| formula | space group | case | theory | remark | result |
|---|---|---|---|---|---|
| triclinic BaAg2GeTe3Se | P1, triclinic | - | r²SCAN+rVV10 | - | average on-site IFC (Ag) 48 N/m; average on-site IFC (Ba) 50 N/m; average on-site IFC (Ge) 177 N/m; average on-site IFC (Te) 93 N/m; average on-site IFC (Se) 95 N/m |
| monoclinic ThPo2I2 | C2/m, monoclinic | - | r²SCAN+rVV10 | - | mean energy of the filled iodine 5p states measured from the valence band edge -2.72 eV |
| hexagonal BaV6O11 | P63/mmc, hexagonal | - | r²SCAN+U | - | formation energy from the elements -2.6 eV atom⁻¹ |
| monoclinic Cs2Cu3SnF12 | P21/c, monoclinic | - | DFT-r2SCAN | - | VB1–VB2 splitting in the spin channel of the VBM 0.04 eV |
| orthorhombic La2ScZn | Imm2, orthorhombic | - | DFT-r2SCAN | - | bulk modulus B0 40 GPa |
| monoclinic Cd3Zn3S2Te4 | Pm, monoclinic | - | DFT-r2SCAN | - | a-axis length 7.520 Å; length of lattice vector b 4.298 Å; c-axis lattice parameter 10.55 Å; density ρ 5.394 g/cc; mean nearest-neighbour (NN) spacing 2.554 Å; angle between the a and c axes of the conventional cell 90.31 degrees |
| trigonal Cm2O2S | P-3m1, trigonal | - | DFT-HSE06 | - | computed energy band gap 3.8 eV |
| cubic TiIrCuAl(110) surface | F-43m, cubic | 4.3 Å thick film | vdW-DF-cx | doubtful: it includes the strain energy of another functional's geometry | E_surf 2.4 J/m2 |
| Nb6WPd | I4/mmm | (100) surface, 9.2 Å film | HSE12 | - | computed energy band gap 0.0 eV |
| trigonal Fe3Co4Ge2 | P-3m1, trigonal | - | DFT-r2SCAN | - | lightness (L*) 79; a* -2; CIELAB b* 5 |
| SmTbO2Se | P3m1 | - | DFT-r2SCAN | - | CBM effective mass 0.63 m_0 |
| monoclinic InGa3Bi | C2/m, monoclinic | - | DFT-r2SCAN | - | density ρ 7.45 g/cc |